- Ti3Pd5 (P4/mmm), (110) plane strained biaxially by +0.8%: r2SCAN ε⊥ (normal to the (110) plane) -0.648 %